We ran PBEsol on Mn3Ti9CN2 (P-3m1, no. 164) and found that its unit cell volume (15 atoms) is 203.0 Å³ and its volume per atom is 13.53 Å³. When ZnRh2Cr (Fm-3m, no. 225) is calculated with PBE, the unit cell volume is 218.2 Å³, the number of formula units Z is 4 and the volume per atom is 13.64 Å³. We ran PBEsol on Ru3V2Zr (P4/mmm, no. 123) and found that its unit cell volume is 86.61 Å³, its number of formula units Z is 1 and its volume per atom is 14.44 Å³. We ran rVV10 on NiGd (Cmcm, no. 63) and found that its unit cell volume (Z = 4) is 166.2 Å³. When NaGeO6I (P312, no. 149) is calculated with LDA, the unit cell volume is 111.3 Å³, the number of atoms in the cell is 9 and the volume per atom is 12.37 Å³. When Cu4HgCdSi2Se8 (Pm, no. 6) is calculated with PET-OMat-S+D3(BJ) (machine-learned potential), the unit cell volume is 354.7 Å³, the number of atoms in the cell is 16 and the volume per atom is 22.17 Å³. We ran r2SCAN on CsTaP2 (C2/c) and found that its unit cell volume (16 atoms) is 582.1 Å³. When PbSnSr2O6 (Pmm2, no. 25) is calculated with LDA, the unit cell volume is 143.0 Å³, the number of formula units Z is 1 and the volume per atom is 14.30 Å³. When MnCaF5 (C2/c, no. 15) is calculated with PBE+U, the unit cell volume is 422.5 Å³ and the number of atoms in the cell is 28. We ran r2SCAN on Zn2Mg7 (P-3m1, no. 164) and found that its unit cell volume (Z = 1) is 181.8 Å³ and its volume per atom is 20.20 Å³. We ran PBE on In2PSb (R3m, no. 160) and found that its unit cell volume (hexagonal axes) is 375.7 Å³, its number of formula units Z is 3 and its volume per atom is 31.31 Å³. We ran r2SCAN on Ir3ZrB2 (P6/mmm, no. 191) and found that its unit cell volume (6 atoms) is 77.46 Å³ and its volume per atom is 12.91 Å³. When Al2GaYN4 (C2/m, no. 12) is calculated with LAK (remark: doubtful: it relaxed to a cell whose proportions differ from the given one's by over 8%), the unit cell volume (16 atoms) is 174.0 Å³ and the volume per atom is 10.88 Å³. We ran SevenNet-l3i5 (machine-learned potential) on IrZnF6 (R-3, no. 148) and found that its unit cell volume (hexagonal axes) is 333.9 Å³, its number of formula units Z is 3 and its volume per atom is 13.91 Å³. We ran SevenNet-l3i5 (machine-learned potential) on HgBaO2 (R-3m, no. 166) and found that its unit cell volume (hexagonal axes, 12 atoms) is 302.5 Å³. We ran r2SCAN on CoNi6Al (Fm-3m) and found that its unit cell volume (Z = 4) is 345.9 Å³ and its volume per atom is 10.81 Å³.